First-principles data

Hf3ZrRu4 (space group Pmmm)
functional: PET-OMAD-S (machine-learned potential)
conventional cell volume: 132.6 Å³
number of formula units Z: 1

PtMgIn (space group F-43m)
functional: DFT (PBEsol)
conventional cell volume (12 atoms): 249.8 Å³

ScAsSb (space group P4/nmm)
functional: DFT (r2SCAN)
conventional cell volume: 136.8 Å³
number of formula units Z: 2
volume per atom: 22.80 Å³

Ga3AsSb2 (space group P3m1)
functional: GAM
conventional cell volume: 175.9 Å³
number of formula units Z: 1

Co4PtCu (space group P-6)
functional: DFT (PBEsol)
conventional cell volume (6 atoms): 68.57 Å³
volume per atom: 11.43 Å³

Ag4HfTe3S (space group Cm)
functional: DFT (r2SCAN)
conventional cell volume (18 atoms): 514.0 Å³
volume per atom: 28.55 Å³

TaNb3Bi4 (space group C2)
functional: DFT (PBE)
conventional cell volume: 371.0 Å³
number of formula units Z: 2

BaPbHf2O6 (space group Cm)
functional: hybrid DFT (HSE06)
conventional cell volume (Z = 2): 317.6 Å³

La3IrAl3Ge2 (space group P-62m)
functional: DFT (r2SCAN)
conventional cell volume: 203.1 Å³
number of formula units Z: 1
volume per atom: 22.57 Å³

BaZrO3 (space group R-3)
functional: hybrid DFT (HSE06)
conventional cell volume (hexagonal axes, Z = 6): 489.1 Å³

CoCl2 (space group Fm-3m)
functional: rev-vdW-DF2
remark: not the ground state
conventional cell volume (12 atoms): 220.7 Å³

Hf2In5 (space group P4/mbm)
functional: DFT (r2SCAN)
conventional cell volume (Z = 2): 325.1 Å³

Ca3V2O8 (space group C2/m)
functional: CHGNet 0.3.0 (machine-learned potential)
remark: doubtful: it relaxed to a cell whose proportions differ from the given one's by over 8%
conventional cell volume: 360.5 Å³
number of atoms in the cell: 26
volume per atom: 13.87 Å³

Zn2NCl (space group Pna21)
functional: r2SCAN+rVV10
conventional cell volume: 262.2 Å³
number of atoms in the cell: 16
volume per atom: 16.39 Å³

La4RuSi (space group C2/c)
functional: DFT (r2SCAN)
conventional cell volume: 705.6 Å³
number of atoms in the cell: 24
volume per atom: 29.40 Å³

MoCoSi (space group F-43m)
functional: PET-OMat-S (machine-learned potential)
conventional cell volume: 170.6 Å³
number of formula units Z: 4